Calculated properties

Formula & Symmetry & Theory & Density [g/cm³] & Energy above competing phases [meV/atom] & Cohesive energy [eV/atom] \\
\hline
Sb2SiTe5 & P-1 & r2SCAN+rVV10 & 5.79 & 13 & 2.98 \\